Simulation summary

Compound, Space group, Theory, Remark, Result
Hg2CdZnTe4, "I-4, tetragonal", DFT (LDA), -, volume of the conventional unit cell 512.1 Å³; number of formula units Z 2
La2Cu4AuSi3, P-4m2, DFT (r2SCAN), -, volume of the conventional unit cell (10 atoms) 176.7 Å³
Cr5Se8, "C2/m, monoclinic", r2SCAN+rVV10, -, volume of the conventional unit cell (Z = 2) 583.4 Å³
Nb6Cu3Ag, "Amm2, orthorhombic", DFT-PBEsol, doubtful: it relaxed to a cell whose proportions differ from the given one's by over 8%, volume of the conventional unit cell 316.0 Å³; number of atoms in the cell 20
IrIBr6, "C2/m, monoclinic", r2SCAN+rVV10, -, volume of the conventional unit cell 547.4 Å³; number of formula units Z 2
Ta2Mo, P-3m1, DFT-PBEsol, -, volume of the conventional unit cell 100.4 Å³; number of formula units Z 2
Au2Sb3, P63/mmc, DFT-PBEsol, -, volume of the conventional unit cell (10 atoms) 245.5 Å³
D03 Cu3Sn, -, DFT (r2SCAN), -, volume of the conventional unit cell 225.7 Å³; number of atoms in the cell 16; volume per atom 14.10 Å³
PbAl2ZrO6, "R32, rhombohedral", DFT-PBE, -, "volume of the conventional unit cell (hexagonal axes, 30 atoms) 324.1 Å³"
SnSi2O6, C222, vdW-DF-cx, -, volume of the conventional unit cell 290.1 Å³; number of atoms in the cell 18
NbPd3Ge2, "P6_3/mmc, hexagonal", SOGGA, -, volume of the conventional unit cell (Z = 2) 179.6 Å³
ScTiCuGa, "P4mm, tetragonal", LAK, -, volume of the conventional unit cell 67.97 Å³; number of atoms in the cell 4
CuRu4Ni3, "P2/m, monoclinic", DFT (r2SCAN), -, volume of the conventional unit cell 98.56 Å³; number of atoms in the cell 8
Zn2Ta2O7, "C2/m, monoclinic", r2SCANh, -, volume of the conventional unit cell (22 atoms) 294.1 Å³
Sr2CaGaN3, "P4/mmm, tetragonal", rev-vdW-DF2, -, volume of the conventional unit cell 129.0 Å³; number of formula units Z 1; volume per atom 18.43 Å³
RhIr4, "I4/m, tetragonal", DFT (r2SCAN), -, volume of the conventional unit cell 140.9 Å³; number of formula units Z 2